Rh5Ir4 (I4/mmm, No. 139) by r²SCAN -> energy above hull 5 meV/atom, cohesive energy 6.21 eV/atom, states at Fermi level 0.95 per eV per atom, unenhanced Sommerfeld coefficient 20.07 mJ/(mol K²), density 16.99 g/cm³, formation energy with spin-orbit coupling -0.033 eV/atom
CuAl2-type FeGe2 by PBEsol+DMFT -> electronic heat capacity coefficient γ 32.55 mJ/(mol K²)
Fe2Co5 (R-3m) by r²SCAN -> energy above hull 37 meV/atom, cohesive energy 4.80 eV/atom, states at Fermi level 0.79 per eV per atom, unenhanced Sommerfeld coefficient 12.95 mJ/(mol K²), density 8.61 g/cm³
K2CdGeS4 (I-42m) by a learned potential, harmonic, at constant volume, without any electrons' part, on a structure that the potential relaxed and DFT didn't -> harmonic heat capacity at 298 K by a learned potential 183.2 J/(mol K)
NbPt7 (C2/m) by r²SCAN -> energy above hull 32 meV/atom, cohesive energy 6.19 eV/atom, states at Fermi level 0.70 per eV per atom, unenhanced Sommerfeld coefficient 13.12 mJ/(mol K²), density 19.57 g/cm³, formation energy with spin-orbit coupling -0.391 eV/atom
Ti3Nb3Ga2 (R32, No. 155) by a learned potential, harmonic, at constant volume, without any electrons' part, on a structure that the potential relaxed and DFT didn't -> harmonic heat capacity at 298 K by a learned potential 188.8 J/(mol K)
Ca3Te2S (P-3m1, No. 164) by r2SCAN+rVV10 -> isochoric heat capacity (50 K) 49.2 J/(mol K), isochoric heat capacity (100 K) 102.6 J/(mol K), isochoric heat capacity (200 K) 135.0 J/(mol K), isochoric heat capacity (298 K) 142.8 J/(mol K), isochoric heat capacity (600 K) 147.6 J/(mol K), isochoric heat capacity (1000 K) 148.8 J/(mol K)
Ni3CuAl2 (P4/mmm) by PBEsol+DMFT -> electronic heat capacity coefficient γ 8.118 mJ/(mol K²)
Ca5Ni2As (I4/mcm, No. 140) by r²SCAN -> energy above hull 69 meV/atom, cohesive energy 3.26 eV/atom, states at Fermi level 0.36 per eV per atom, unenhanced Sommerfeld coefficient 6.80 mJ/(mol K²), density 3.24 g/cm³
Sc4SiTe (C2/c, No. 15) by r²SCAN -> energy above hull 120 meV/atom, cohesive energy 4.56 eV/atom, states at Fermi level 0.54 per eV per atom, unenhanced Sommerfeld coefficient 7.56 mJ/(mol K²), density 4.29 g/cm³, formation energy with spin-orbit coupling -0.711 eV/atom
B33 HfNi (Cmcm, No. 63) by PBEsol+DMFT -> electronic heat capacity coefficient γ 2.990 mJ/(mol K²)
Ba8Hf7TiO24 (R-3m) by a learned potential, harmonic, on a structure that the potential relaxed and DFT didn't -> ratio of the lowest phonon gap's upper edge to its lower (1 if there is no gap) by a learned potential 1.17, zero-point energy by a learned potential 53.9 meV per atom, vibrational entropy at 298 K by a learned potential 992 J/(mol K)
Ni2AuSn4 (R-3m), +3.6% biaxial strain in the (11-20) plane by PBEsol+DMFT -> electronic heat capacity coefficient γ 7.567 mJ/(mol K²)
RuAlSi (P-1, No. 2) by r²SCAN -> energy above hull 101 meV/atom, cohesive energy 5.42 eV/atom, states at Fermi level 0.10 per eV per atom, unenhanced Sommerfeld coefficient 0.69 mJ/(mol K²), density 6.56 g/cm³
AgMg2AlS4 (I-42m, No. 121) by r²SCAN -> vibrational entropy (50 K) 28.0 J/(mol K), vibrational entropy (100 K) 73.6 J/(mol K), vibrational entropy (200 K) 159.2 J/(mol K), vibrational entropy (298 K) 224.8 J/(mol K), vibrational entropy (600 K) 354.4 J/(mol K), vibrational entropy (1000 K) 454.4 J/(mol K)
BaMg5Ge2 (Immm, No. 71) by r2SCAN, harmonic, at constant volume -> harmonic heat capacity at 298 K by r2SCAN 188.0 J/(mol K)
La2Ir4InAs3 (P-4m2, No. 115) by r²SCAN -> energy above hull 78 meV/atom, cohesive energy 5.52 eV/atom, states at Fermi level 0.49 per eV per atom, unenhanced Sommerfeld coefficient 11.6 mJ/(mol K²), density 11.92 g/cm³, formation energy with spin-orbit coupling -0.768 eV/atom
TaRu (Cmmm, No. 65) by r²SCAN -> energy above hull 52 meV/atom, cohesive energy 7.50 eV/atom, states at Fermi level 0.81 per eV per atom, unenhanced Sommerfeld coefficient 3.82 mJ/(mol K²), density 14.89 g/cm³, formation energy with spin-orbit coupling -0.387 eV/atom [observed: TaRu (L1_0, P4/mmm): density = 14.83 g/cm³]
SrMg4In (Pmma) by r²SCAN -> energy above hull 66 meV/atom, cohesive energy 1.99 eV/atom, states at Fermi level 0.32 per eV per atom, unenhanced Sommerfeld coefficient 4.50 mJ/(mol K²), density 3.02 g/cm³
CsCd2F6 (P-31m, No. 162) by r²SCAN -> energy above hull 93 meV/atom, cohesive energy 3.16 eV/atom, states at Fermi level 0.48 per eV per atom, unenhanced Sommerfeld coefficient 10.17 mJ/(mol K²), density 4.11 g/cm³
Co3Ag2Cu2 (Cm, No. 8), at 15 GPa by PBEsol+DMFT -> electronic heat capacity coefficient γ 86.52 mJ/(mol K²)
Sc5SiS4 (I4/m, No. 87) by a learned potential, quasi-harmonic to first order, at constant pressure, without any electrons' part, on a structure that the potential relaxed and DFT didn't -> heat capacity at constant pressure at 300 K by a learned potential 226 J/(mol K)
Cs3Y2HfS6 (C2/m, No. 12) by r2SCAN+rVV10 -> energy above hull 50 meV/atom, cohesive energy 5.01 eV/atom, states at Fermi level 0.31 per eV per atom, unenhanced Sommerfeld coefficient 8.8 mJ/(mol K²), density 4.85 g/cm³, formation energy with spin-orbit coupling -1.994 eV/atom
SrMg2(PO4)2 (P-3) by r²SCAN -> vibrational entropy (50 K) 22 J/(mol K), vibrational entropy (100 K) 70 J/(mol K), vibrational entropy (200 K) 160 J/(mol K), vibrational entropy (298 K) 237 J/(mol K), vibrational entropy (600 K) 412 J/(mol K), vibrational entropy (1000 K) 563 J/(mol K)
antiperovskite Ti3InC (Pm-3m, No. 221) by PBEsol+DMFT at 600 K with a fixed double counting -> magnetic ions' share of the states at the poorer edge of the gap by DMFT, taken as 0 if there is no gap or a wide band sets it 0.00 %, electronic heat capacity coefficient by DMFT 10.15 mJ/(mol K²)
YRh2GaBC (Fmm2, No. 42) by PBEsol+DMFT -> electronic heat capacity coefficient γ 5.916 mJ/(mol K²)
CoNi2, (0001) film, about 12 Å thick ({111} on the underlying cubic axes), with Fe for the outermost Ni by PBEsol+DMFT -> electronic heat capacity coefficient γ 45.18 mJ/(mol K²)
LaRhPdGe2 (P4/nmm, No. 129) by r2SCAN, harmonic -> ratio of the lowest phonon gap's upper edge to its lower (1 if there is no gap) by r2SCAN 1, zero-point energy by r2SCAN 26.6 meV per atom, vibrational entropy at 298 K by r2SCAN 185.0 J/(mol K)
TcPdO4 (P21/c, No. 14), +3% biaxial strain in the (001) plane by PBEsol+DMFT -> electronic heat capacity coefficient γ 14.628 mJ/(mol K²)
Pd8BiTe2 (Cm, No. 8) by r²SCAN -> energy above hull 18 meV/atom, cohesive energy 3.87 eV/atom, states at Fermi level 0.48 per eV per atom, unenhanced Sommerfeld coefficient 12.3 mJ/(mol K²), density 11.19 g/cm³, formation energy with spin-orbit coupling -0.241 eV/atom
Zr3SnO8 (P-43m) by r²SCAN -> vibrational entropy (50 K) 11 J/(mol K), vibrational entropy (100 K) 48 J/(mol K), vibrational entropy (200 K) 138 J/(mol K), vibrational entropy (298 K) 220 J/(mol K), vibrational entropy (600 K) 397 J/(mol K), vibrational entropy (1000 K) 542 J/(mol K)
FeRh2Cu (Fm-3m, No. 225) by r²SCAN -> energy above hull 53 meV/atom, cohesive energy 4.94 eV/atom, states at Fermi level 0.74 per eV per atom, unenhanced Sommerfeld coefficient 7.00 mJ/(mol K²), density 10.41 g/cm³